[r²SCAN+U] Au2GeNiO4 (space group P2/m, No. 10), at 600 kelvin: median phonon mean free path for heat conduction = 24 nm, median group speed of heat-conducting phonon modes = 2.8 km/s, τ_median of heat-conducting phonons = 9.8 ps
[r²SCAN with HSE06 band edges] CuMgO4V (space group Cmcm, No. 63), Fe_Mg, under the most favorable growth conditions for the defect: defect formation energy of the -1 charge state for EF at the valence band edge = 2.90 eV
[r²SCAN+rVV10 with HSE06 band edges] chalcopyrite As2CdGe, Ge_Cd, under the most favorable growth conditions for the defect (remark: further charges may be stable): formation energy with the Fermi level at midgap = 0.92 eV
[r2SCAN] Ni2Rh3Sr(0001) (space group P6/mmm, No. 191), outermost layer SrNi2, subsurface 3 Rh: work function φ = 3.48 eV
[r2SCAN] SrPdH6 (space group R-3m), -0.75% uniaxial strain along [0001]: atomic volume = 10.3 Å³/atom
[r²SCAN+rVV10] K2Y2PuS6 (space group C2/m): net magnetization = 0.36 μB/atom
[r²SCAN+rVV10] BrSbSe (space group Pnma, No. 62): net magnetization = 0.00 μB/atom
[r2SCAN] CuK6O8Si2 (space group P-1, No. 2), V_Si×, Si-rich: E_form = 11.95 eV